Simulation summary

crystal  symmetry  system  functional  remark  result
HfOsSi  P-62m, #189  -  r2SCAN  -  ωp 4.34 eV; rms Fermi velocity ⟨v_F²⟩^(1/2) 5.36 ×10⁵ m/s; product of electrical resistivity ρ and carrier mean free path λ 14.9 ×10⁻¹⁶ Ω m²; lowest plasma frequency ωp 2.51 eV; Drude plasma energy (maximum over directions) 6.63 eV; product of resistivity and electron mean free path along the most favourable axis 6.93 ×10⁻¹⁶ Ω m²
nickel orthotellurate  R3, #146  -  r2SCAN+U  -  shear modulus 86 GPa; modulus of elasticity 224 GPa
CoF6Mo  R-3, #148  -  r2SCAN+U  -  E_VBM − E_VBM(opposite spin) 1.61 eV; opposite-spin conduction band edge above the CBM 1.26 eV
Cu6GaSi  Pmm2, #25  -  r2SCAN  -  ωp 7.12 eV; rms Fermi velocity ⟨v_F²⟩^(1/2) 8.97 ×10⁵ m/s; product of electrical resistivity ρ and carrier mean free path λ 9.18 ×10⁻¹⁶ Ω m²; lowest plasma frequency ωp 6.46 eV; Drude plasma energy (maximum over directions) 8.21 eV; product of resistivity and electron mean free path along the most favourable axis 7.36 ×10⁻¹⁶ Ω m²
CaGaInMg  F-43m, #216  -  r2SCAN  -  shear modulus 12.9 GPa; modulus of elasticity 35.3 GPa; Poisson's ratio ν 0.36; density ρ 4.44 g/cm3; bulk modulus B 43.2 GPa; universal elastic anisotropy index 0.05
SbTi8  I4/mmm, #139  -  r2SCAN  -  formation enthalpy -0.15 eV/atom
B3Mo2NiW  Cmcm, #63  -  r2SCAN  -  incompressibility 329 GPa
CaAg2GeS3Se  P21  -  PET-OMat-S (machine-learned potential)  -  average volume per atom 24.6 Å³ per atom
C11H11ClN2O2S  P-1, #2  -  r2SCAN+rVV10 shifted to the HSE06 gap  -  photon energy at which the direct absorption coefficient reaches 1 μm⁻¹ 3.95 eV; calculated E_onset − Eg 0.04 eV; photon energy at which the direct absorption coefficient reaches 10 μm⁻¹ 4.00 eV; coefficient of direct absorption for 589 nm light 0.00 per μm; ideal solar cell efficiency for a 0.5 μm thick absorber with direct absorption only 0.0 %
AlBCsHO9P2  P21/c, #14  -  r2SCAN  -  per-atom electron population of the occupied Cs(5p) states 6.0; Cs 5p-band center vs. VBM (occupied states) -5.62 eV; per-atom electron population of the occupied Al(3p) states 0.8; Al 3p-band center vs. VBM (occupied states) -5.26 eV; per-atom electron population of the occupied H(1s) states 0.3; H 1s-band center vs. VBM (occupied states) -7.00 eV
C14H20O5  P21, #4  -  r2SCAN+rVV10  -  nearest-neighbour H–O distance 0.97 Å; nearest-neighbour C–H distance 1.08 Å; nearest-neighbour C–O distance 1.38 Å; shortest C–C bond length 1.39 Å
MgPtAl  P-62m  -  r2SCAN  -  nearest-neighbour Pt–Al distance 2.51 Å; nearest-neighbour Mg–Pt distance 2.73 Å
As4Ba3Zn2  C2/m, #12  -  r2SCAN+rVV10  -  DOS at EF 0.089 per eV per atom
GeHgLi2Pd4  R-3m, #166  -  r2SCAN  -  formation enthalpy -0.50 eV/atom
AgBrCl6Ru  P1, #1  -  r2SCAN+rVV10 shifted to the HSE06 gap  -  RI (long-wavelength limit) 2.54; optical permittivity ε_opt 6.46; Δn (long-wavelength limit) 0.500; Δn(589 nm) 1.783; photon energy at which the direct absorption coefficient reaches 1 μm⁻¹ 1.34 eV; calculated E_onset − Eg 0.11 eV
B5Be6CsNa2O15  C2, #5  holes  HSE06+SOC  The holes are so heavy that they may hop rather than move in bands, which the calculation assumes  S (900 K, doping 1e+18 cm⁻³) 846 uV/K; S (900 K, doping 1e+19 cm⁻³) 648 uV/K; S (900 K, doping 1e+20 cm⁻³) 450 uV/K; S (900 K, doping 1e+21 cm⁻³) 252 uV/K